r2SCAN meta-GGA gives TiPdBi in I4/mmm an electric field gradient V<sub>zz</sub> at Ti of -3.54 ×10²¹ V/m², an EFG asymmetry (Ti) of 0.17, a size of the Ti NMR quadrupolar coupling C<sub>Q</sub> of 21.1 MHz, a highest ν<sub>NQR</sub>(Ti) of 4.51 MHz, an electric field gradient V<sub>zz</sub> at Pd of 1.01 ×10²¹ V/m² and an EFG asymmetry (Pd) of 0.00.
r2SCAN+rVV10 predicts that AgNI in P2<sub>1</sub>/c has an electric field gradient V<sub>zz</sub> at Ag of 6.57 ×10²¹ V/m², an EFG asymmetry (Ag) of 0.91, an electric field gradient V<sub>zz</sub> at N of -11.4 ×10²¹ V/m², an EFG asymmetry (N) of 0.01, a size of the N NMR quadrupolar coupling C<sub>Q</sub> of 5.66 MHz and a highest ν<sub>NQR</sub>(N) of 4.25 MHz.
r2SCAN meta-GGA gives Ca<sub>4</sub>GaSi<sub>3</sub> in Pmm2 an electric field gradient V<sub>zz</sub> at Ga of -2.23 ×10²¹ V/m², an EFG asymmetry (Ga) of 0.01, a size of the Ga NMR quadrupolar coupling C<sub>Q</sub> of 9.23 MHz and a highest ν<sub>NQR</sub>(Ga) of 4.61 MHz.
r2SCAN meta-GGA gives Sr<sub>2</sub>Ag<sub>4</sub>AuGa<sub>3</sub> in P-4m2 an electric field gradient V<sub>zz</sub> at Sr of 0.78 ×10²¹ V/m², an EFG asymmetry (Sr) of 0.92, a size of the Sr NMR quadrupolar coupling C<sub>Q</sub> of 5.75 MHz and a highest ν<sub>NQR</sub>(Sr) of 0.888 MHz.